Computed values

SnTeSe3 (P63mc)
functional: hybrid DFT (HSE06)
calculated band gap Eg: 0.1 eV

Hf2FeCo3 (R-3m)
functional: r2SCAN + SOC
MAE density: -0.99 MJ/m³
MAE: -0.13 meV per magnetic atom
magnetic polarization J (spin only): 0.73 T

LaYTe3 (#62)
functional: r2SCAN+rVV10 shifted to the HSE06 gap
long-wavelength index of refraction: 3.19
ion-clamped dielectric constant: 10.2
RI at 589 nm: 3.71
optical birefringence (λ → ∞): 0.054
refractive-index anisotropy at 589 nm: 0.080
E_onset (direct absorption, α = 1/μm): 1.14 eV

Ac2O2Te (#139)
functional: r2SCAN+rVV10
density ρ: 8.38 g/cm3
signed distance to the hull of all other phases (positive above): -244 meV per atom
cohesive energy: 6.50 eV/atom